{"formula": "orthorhombic Pd₃S(111) on top of hexagonal YCu₅(101̄0)", "xc": "r²SCAN+rVV10", "ideal work of separation (W_sep) [J m-2]": 3.88, "minimum distance across the interface d_min [Å]": 2.45, "contact potential difference [eV]": 1.24}
{"formula": "LaGa₂Al₄", "sg": "Cmmm", "case": "(100)-oriented surface, 6.3-Å-thick slab", "xc": "DFT (LDA)", "remark": "doubtful: it includes the strain energy of another functional's geometry", "surface energy σ [J m-2]": 1.04}